Simulation summary

r2SCAN+rVV10 shifted to the HSE06 gap gives Cs3BaPb2Cl9 (space group P-3m1) a RI at 589 nm (polarization ⊥ c) of 1.80 and a RI at 589 nm (along c) of 1.81.